Simulation summary

When Bi3Pd12Mn (P4/mmm) is calculated with r2SCAN meta-GGA, the density is 12.22 g/cm3, the energy above the convex hull of competing phases is 4 meV per atom, the atomisation energy per atom is 3.98 eV/atom and the Fermi-level density of states is 0.25 per eV per atom.
When amorphous Si91B9 oxide is calculated with r2SCAN+rVV10 (remark: a learned potential made the glass), the density is 2.185 g/cm3, the modulus of elasticity in tension is 64.221 GPa, the cation coordination number (mean) is 3.916, the bond length averaged over all bonds is 1.602 Å and the formation energy is -2.941 eV/atom.